| formula | space group | theory | result |
|---|---|---|---|
| monoclinic Ge7Si | Cm, No. 8 | HSE06 | unit cell volume 360.9 Å³; number of formula units Z 2 |
| orthorhombic Zn2BeO3 | Cmc2_1, No. 36 | HSE06+D3 | unit cell volume 231.8 Å³; number of formula units Z 4 |
| rutile FeF2 | - | PET-OMat-S (machine-learned potential) | unit cell volume (6 atoms) 76.78 Å³ |
| tetragonal CrPd5Sb | P4/mmm, No. 123 | r2SCAN | unit cell volume 116.4 Å³; number of formula units Z 1 |
| monoclinic Ga2O3 | - | BEEF-vdW | unit cell volume (20 atoms) 222.0 Å³ |
| monoclinic InAl3P3Sb | Pm, No. 6 | MACE-MPA-0+D3(BJ) (machine-learned potential) | unit cell volume 186.8 Å³; number of formula units Z 1 |
| Rb2Se | Fdd2 | PBEsol+D3 | unit-cell volume 936.9 Å³; number of formula units Z 8 |
| cubic WO3 | Pm-3m, No. 221 | r2SCAN | unit cell volume 54.83 Å³; number of formula units Z 1 |
| PdLi8 | I4/mmm | PET-OMat-S (machine-learned potential) | volume of the conventional unit cell 313.4 Å³; number of formula units Z 2 |
| C4H12N2NiO6S2 | P21/c | r2SCAN+rVV10 | conventional cell volume 466.0 Å³; number of formula units Z 2 |
| hexagonal GeAt2 | P6_3mc, No. 186 | r2SCAN+rVV10 | cell volume 227.8 Å³; number of atoms in the cell 6 |
| L12 FePd3 | Pm-3m | HSE06+D3 | cell volume 55.40 Å³; number of atoms in the cell 4 |
| cubic CoRhGaAl | F-43m, No. 216 | r2SCAN | conventional cell volume 201.9 Å³; number of atoms in the cell 16; volume per atom 12.62 Å³ |
| rhombohedral ScInN2 | R-3m, No. 166 | r2SCAN | volume of the conventional unit cell (hexagonal axes) 144.8 Å³; number of formula units Z 3 |
| tetragonal LaMo2Ge2C | P4/mmm, No. 123 | r2SCAN+SOC | volume of the conventional unit cell (6 atoms) 102.0 Å³; volume per atom 17.00 Å³ |
| Nb3Mo2WB6 | C2 | MACE-MPA-0 (machine-learned potential) | unit cell volume (Z = 2) 262.9 Å³ |
| rhombohedral GeS | R3m, No. 160 | r2SCAN+D4 | cell volume (hexagonal axes) 124.6 Å³; number of formula units Z 3; volume per atom 20.76 Å³ |
| orthorhombic AuSnBi2 | Pmmn, No. 59 | PBEsol | unit cell volume 223.8 Å³; number of formula units Z 2; volume per atom 27.98 Å³ |
| rhombohedral MgHg3SeTe3 | R3m, No. 160 | r2SCAN | cell volume V (hexagonal axes) 797.4 Å³; number of formula units Z 3 |
| rhombohedral MgAl2ZrO6 | R32, No. 155 | MACE-MPA-0 (machine-learned potential) | cell volume V (hexagonal axes) 290.9 Å³; number of formula units Z 3 |
| Ga5AlN4As2 | P3m1 | HISS | conventional cell volume 170.8 Å³; number of formula units Z 1 |
| ThBe2B6 | Immm | r2SCAN | unit cell volume 163.3 Å³; number of formula units Z 2 |
| orthorhombic La3Ga3Ge | Imm2, No. 44 | r2SCAN | volume of the conventional unit cell (14 atoms) 365.1 Å³ |
| rhombohedral SnGeO3 | R-3c, No. 167 | r2SCAN | volume of the conventional unit cell (hexagonal axes) 924.6 Å³; number of atoms in the cell 60 |
| FeGe2 | I4/mcm | r2SCAN | unit cell volume 171.8 Å³; number of formula units Z 4 |
| alpha-GeTe | R3m | HSE06 | cell volume (hexagonal axes, Z = 3) 164.9 Å³ |
| PdAg2Te | Cmcm | MACE-MPA-0 (machine-learned potential) | volume of the conventional unit cell (Z = 4) 335.2 Å³ |
| monoclinic Sr4V4O11 | C2/m, No. 12 | r2SCAN | unit cell volume 497.0 Å³; number of atoms in the cell 38; volume per atom 13.08 Å³ |
| Zn4SSe2Te | C2/m | HSE06 | unit cell volume 316.7 Å³; number of formula units Z 2 |
| cubic TaAg2In | F-43m, No. 216 | SCAN | cell volume 290.4 Å³; number of atoms in the cell 16 |
| wurtzite InP | P6_3mc, No. 186 | GFN1-xTB (tight binding) | volume of the unit cell (4 atoms) 106.8 Å³ |
| Hf2Bi3Sb3 | Cm | PBEsol | unit cell volume (Z = 2) 408.6 Å³ |